Compound	Symmetry	Method	Result
thallium cadmium tin telluride Tl2CdSnTe4	No. 121	HSE06 with spin–orbit coupling	600 K conductivity-to-relaxation-time ratio (undoped) 0.0079 ×10¹⁸ per Ω m s; 900 K conductivity-to-relaxation-time ratio (undoped) 0.13 ×10¹⁸ per Ω m s
potassium cerium fluoride KCeF5	No. 71	r²SCAN shifted to the HSE06 gap	absorption threshold for vertical transitions at α = 1 μm⁻¹ 5.69 eV; theoretical absorption onset relative to the band gap 0.28 eV; absorption threshold for vertical transitions at α = 10 μm⁻¹ 5.84 eV; α_direct at λ = 589 nm 0.00 per μm; η_max of an ideal 0.5 μm thick solar cell (direct transitions only) 0.0 %